Simulation summary

Calculations on hexagonal Ca3Ba2Sb3 (space group P63/mcm) with r²SCAN+rVV10 yield an atomic volume of 36.5 Å3/atom.

With r²SCAN+rVV10, we obtain for Ag2ScCl5 (space group Cmcm) an atomic volume of 26.3 Å3/atom.

Calculations on monoclinic PuAgRbS3 (space group P21/m) with r²SCAN+rVV10 yield an atomic volume of 26.6 Å3/atom.

With SevenNet-l3i5+D3(BJ) (machine-learned potential), we obtain for Mg2Ga2O2Se3 (space group P-3m1) an atomic volume of 18.3 Å3/atom.